First-principles data

vdW-DF2 run on ZnIr3V2 (space group P4/mmm), at 4.5 GPa finished: volume = 14.8 Å^3/atom
DFT-r2SCAN run on Pt6RuNi (space group C2/m) finished: ρλ along the worst axis = 9.83 ×10⁻¹⁶ Ω m², transport spin polarization = 14 %
r²SCAN+U run on Mn(AsF6)2 (manganese(II) hexafluoroarsenate) (space group I-42d) finished: largest spin magnetic moment in an atom-centered sphere = 4.34 μ_B, average spin splitting within 1 eV below the valence band maximum = 0.000 eV, mean spin splitting ⟨ΔE_s⟩ of the empty bands (lowest 1 eV) = 0.00 eV, stabilization energy of the best altermagnetic state over the best competing magnetic state = 0.0 meV per magnetic atom
DFT-r2SCAN run on KBa4B3O9 (space group Ama2) finished: distance to the convex hull = 0.0 meV atom⁻¹, E_coh per atom = 6.05 eV/atom, crystallographic density D_x = 4.75 g cm⁻³
DFT-r2SCAN run on Tl3In(AsO4)2 (space group C2/m) finished: m_e* (10° from a*) = 0.74 m0, electron effective mass at 10° from the c axis = 1.4 m0, electron effective mass along [010] = 1.6 m0
r²SCAN+rVV10 run on film of trigonal MgCl2(0001) on cubic GaAs(110) finished: work of separation W_sep = 0.15 J/m², minimum interfacial distance = 3.49 Å, interfacial dipole energy = -0.05 eV
DFT-r2SCAN run on In6ScY (space group P4/mmm) finished: RMS Fermi speed = 0.81 ×10⁶ m/s, ω_log = 12 meV, coupling-weighted RMS phonon energy = 14 meV, λ⟨(ħω)²⟩ = 100 meV², energy below which phonons contribute 50% of the EPC constant λ = 12 meV, maximum phonon energy = 23 meV
DFT-r2SCAN run on Zn2Ag3Y3 (space group P-62m) finished: density of states at the Fermi energy = 0.94 per eV per atom
r²SCAN, corrected for spin-orbit coupling run on NdTe2 (neodymium ditelluride) (space group P4/nmm) finished: ΔH_f = -1.46 eV/atom
r²SCAN with HSE06 band edges run on CdSiP2 (cadmium silicon diphosphide) (space group I-42d), Al_Si, in the growth that favours it most (remark: further charges may be stable) finished: ΔH_f (E_F = E_VBM + E_g/2) = 0.24 eV
DFT-HSE06 run on Bi2CuNi (space group P-3m1) finished: Debye temperature Θ_D from the average sound velocity = 210.6 K
optPBE-vdW run on TaAgCs2Se4 (space group Fddd), -1% uniaxial strain along [010] finished: energy difference ΔE with respect to the unstrained lattice = 0.208 meV atom⁻¹, applied uniaxial stress (σ > 0 for tension) = -0.163 GPa
DFT (LDA) run on CoMnN2 (space group P-4m2), 1 + 1 superlattice (remark: doubtful: it includes the strain energy of another functional's geometry) finished: ΔH_f = -0.69 eV/atom
r²SCAN with hybrid band edges run on a-Al0.6Sc0.4O1.5 deposited on 4H-SiC (remark: a learned potential made the glass; this method failed a lab check: barrier for electrons) finished: CBM of Al0.6Sc0.4O1.5 relative to 4H-SiC = 0.941 eV
DFT-PBEsol run on OsNaCsO4 (space group I-4) finished: Hill-averaged shear modulus G_H = 5.43 GPa, VRH Young's modulus = 14.61 GPa, C11 = 28.33 GPa, C12 = 7.67 GPa, C13 = 11.53 GPa
DFT-PBEsol run on AlPS2TeSe (space group P1) finished: ΔH_f = -0.37 eV/atom